First-principles data

* LiFeAlH6 in R3: r²SCAN (remark: the crystal is unstable) average H2 desorption energy for complete release -0.07 eV per molecule